r2SCAN run on MnCuZnGa (#47) finished: unit cell volume = 53.68 Å³, number of formula units Z = 1